DFT results

DFT-r2SCAN run on Th2CoC [Cmcm] finished: ΔHf = -0.29 eV atom⁻¹
MACE-MPA-0 (machine-learned potential) run on Zn3Ge3P3Sb2As [Cm] finished: ΔHf = -0.13 eV atom⁻¹